Calculated properties

ordered BaMg0.5Zn0.5S2 (space group Cm) / an optimally tuned hybrid (PBE-based, with a spin-orbit correction) / calculated Eg,dir − Eg,fund (OT hybrid functional): 0.17 eV
AgLi2Sb (space group F-43m) / an optimally tuned hybrid (PBE-based, with a spin-orbit correction) / calculated Eg,dir − Eg,fund (OT hybrid functional): 0.00 eV
AlAsO4 (space group Cmmm) / an optimally tuned hybrid (PBE-based, with a spin-orbit correction) / calculated Eg,dir − Eg,fund (OT hybrid functional): 0.00 eV
KNa(IO3)2 (space group R3) / an optimally tuned hybrid (PBE-based, with a spin-orbit correction) / calculated Eg,dir − Eg,fund (OT hybrid functional): 0.05 eV
Nb2CaO6 (space group P-3) / an optimally tuned hybrid (PBE-based, with a spin-orbit correction) / calculated Eg,dir − Eg,fund (OT hybrid functional): 0.00 eV
Pb2BaCl6 (space group P-62m) / an optimally tuned hybrid (PBE-based, with a spin-orbit correction) / calculated Eg,dir − Eg,fund (OT hybrid functional): 0.16 eV
BeMgTe2 (space group I-42d) / an optimally tuned hybrid (PBE-based, with a spin-orbit correction) / calculated Eg,dir − Eg,fund (OT hybrid functional): 0.00 eV
RhO2H (space group Pmn21) / an optimally tuned hybrid (PBE-based, with a spin-orbit correction) / calculated Eg,dir − Eg,fund (OT hybrid functional): 0.37 eV
KMgP (space group P4/nmm) / an optimally tuned hybrid (PBE-based) / calculated Eg,dir − Eg,fund (OT hybrid functional): 0.04 eV / tuned short-range Fock exchange fraction α: 28.4 % / spread of the WF selected for tuning: 2.95 Å²
RbCaAs (space group P4/nmm) / an optimally tuned hybrid (PBE-based, with a spin-orbit correction) / calculated Eg,dir − Eg,fund (OT hybrid functional): 0.14 eV
AuLi3S2 (space group Ibam) / an optimally tuned hybrid (PBE-based, with a spin-orbit correction) / calculated Eg,dir − Eg,fund (OT hybrid functional): 0.00 eV
BiSeBr (space group P3m1) / an optimally tuned hybrid (PBE-based, with a spin-orbit correction) / calculated Eg,dir − Eg,fund (OT hybrid functional): 0.03 eV